C10H14MgN4O8 (space group P-1) was studied in HSE06+D3, where its d_max from H to its first coordination shell equals 1.084 Å.